FeCo3Zn2 in Cmmm by DFT (r2SCAN) → Fe 3d PDOS at EF (states/eV/Fe atom) 0.18, Co 3d PDOS at EF (states/eV/Co atom) 0.96, Zn 3d PDOS at EF (states/eV/Zn atom) 0.029
YSc2Cu4Ge4 in Immm by DFT (r2SCAN) → Y 4d PDOS at EF (states/eV/Y atom) 0.33, Sc 3d PDOS at EF (states/eV/Sc atom) 0.35, Cu 3d PDOS at EF (states/eV/Cu atom) 0.075, Ge 4s PDOS at EF (states/eV/Ge atom) 0.010, Ge 4p PDOS at EF (states/eV/Ge atom) 0.15
orthorhombic C4FeSc3 in Immm by DFT (r2SCAN) → Sc 3d PDOS at EF (states/eV/Sc atom) 0.35, Fe 3d PDOS at EF (states/eV/Fe atom) 1.50, C 2p PDOS at EF (states/eV/C atom) 0.13
cubic CaIn2Mg in Fm-3m by DFT (r2SCAN) → Ca 3d PDOS at EF (states/eV/Ca atom) 0.20, In 5s PDOS at EF (states/eV/In atom) 0.091, In 5p PDOS at EF (states/eV/In atom) 0.31